Computed values

| Compound | Space group | Theory | Result |
|---|---|---|---|
| NiNbO4 | I4_1md | PBEsol | conventional cell volume 250.2 Å³; number of formula units Z 4; volume per atom 10.42 Å³ |
| MnAgIn2Se3S | Cm | MACE-MPA-0 (machine-learned potential) | unit cell volume 445.9 Å³; number of formula units Z 2 |
| SnSi2Ge3 | I-4m2 | MACE-MPA-0 (machine-learned potential) | cell volume V 286.5 Å³; number of atoms in the cell 12; volume per atom 23.87 Å³ |
| InSc2Al4N7 | R3m | PET-MAD-S 1.6 (machine-learned potential) | unit-cell volume (hexagonal axes, 42 atoms) 514.3 Å³; volume per atom 12.25 Å³ |